First-principles data

When Na₂AgCaF₆ (space group P1) is calculated with r2SCAN meta-GGA, the site moments (Ag) is 0.59 μB.
When Ba2PuZrO6 (space group Fm-3m) is calculated with r²SCAN+U, the sizes of spin moments (with spin-orbit coupling, Pu) is 3.37 μB.
We ran DFT (PBEsol) on YScN₂ (space group C2) (biaxially strained by +2% in the (010) plane, cell otherwise fixed) and found that its energy relative to the unstrained cell is 13.78 meV/atom and its mean in-plane stress, positive in tension is 8.490 GPa.
We ran r²SCAN+rVV10 on Li₂Cu₂HfTe₄ (space group C2/m) and found that its states at the Fermi level is 0.10 per eV per atom.